Computed values

r²SCAN run on Gd2CuO4 in I4/mmm finished: unit-cell volume (Z = 2) = 178.5 Å³
PET-OMat-S (machine-learned potential) run on PdAs2 in C2/c finished: unit-cell volume = 246.6 Å³, number of atoms in the cell = 12
r²SCAN run on Ga2BiSb in Pmm2 finished: unit-cell volume (Z = 4) = 486.7 Å³
r2SCANh run on Magnéli phase Ti4O7 finished: unit-cell volume (Z = 2) = 231.9 Å³
rVV10 run on GeCr2SiTe6 in R3 finished: unit-cell volume (hexagonal axes) = 861.4 Å³, number of atoms in the cell = 30
PBEsol run on HfSi3C2Ge2 in P3m1 finished: unit-cell volume = 117.4 Å³, number of atoms in the cell = 8
r²SCAN run on SrPd2Al5 in Immm finished: unit-cell volume (Z = 2) = 302.2 Å³, volume per atom = 18.89 Å³
r²SCAN run on K4PdH4Te in C2/m finished: unit-cell volume (20 atoms) = 532.2 Å³, volume per atom = 26.61 Å³